Computed values

Crystal  Symmetry  Theory  Result
TiSnSi  P21  r²SCAN  cell volume V (Z = 26) 1687 Å³; volume per atom 21.63 Å³
zinc-blende AlAs  F-43m  GFN1-xTB (tight binding)  conventional cell volume 173.5 Å³; number of formula units Z 4; volume per atom 21.69 Å³
Sc3Pt5  Cmmm  GGA-PBE  cell volume 272.5 Å³; number of formula units Z 2
YCoSn  Pnma  GGA-PBE  volume of the unit cell (12 atoms) 245.9 Å³
SnGe3O8  Immm  GGA-PBEsol  unit cell volume 243.2 Å³; number of atoms in the cell 24; volume per atom 10.13 Å³
YInGaAlN4  Pm  PET-OMAD-S (machine-learned potential)  volume of the unit cell 107.7 Å³; number of atoms in the cell 8
Ba2CdWO6  I4/m  r²SCAN  conventional cell volume 292.2 Å³; number of atoms in the cell 20
Ca3Bi2O6  P21/c  r²SCAN  volume of the conventional unit cell 752.4 Å³; number of formula units Z 4; volume per atom 17.10 Å³
Cs2PNO6  Pm  GGA-PBEsol  cell volume V 223.7 Å³; number of atoms in the cell 10; volume per atom 22.37 Å³
Rh5Au  P4/mmm  PET-OMat-S (machine-learned potential)  cell volume (6 atoms) 88.19 Å³
NiRh2O4  Imma  r²SCAN+U  volume of the unit cell (28 atoms) 308.0 Å³; volume per atom 11.00 Å³
rocksalt VC  Fm-3m  GFN1-xTB (tight binding)  volume of the unit cell (Z = 4) 70.34 Å³
Pb12O17  P-1  r²SCAN  cell volume V (58 atoms) 946.6 Å³
In4GaAs2N3  C2/m  GGA-PBEsol  cell volume V (Z = 2) 328.8 Å³; volume per atom 16.44 Å³
ZrW2VSi4  Pm  SevenNet-l3i5 (machine-learned potential)  unit cell volume (Z = 1) 117.7 Å³; volume per atom 14.71 Å³
Cs2AgBiCl6 double perovskite  -  GGA-PBEsol  cell volume 1215 Å³; number of atoms in the cell 40; volume per atom 30.38 Å³